r²SCAN gives tetragonal Tb5Cu2Bi [No. 140] a mean energy for a set of vacant lattice sites of 1.26 eV. r²SCAN predicts that Mn12Ge5 [R32] has a mean energy for a set of vacant lattice sites of 0.73 eV. r²SCAN predicts that monoclinic Co2Ge3 [No. 15] has a mean energy for a set of vacant lattice sites of 1.64 eV. r²SCAN gives rhombohedral Nb6V7 [No. 166] a mean energy for a set of vacant lattice sites of 2.79 eV. r²SCAN predicts that URhGe [Pnma] has a mean energy for a set of vacant lattice sites of 1.79 eV.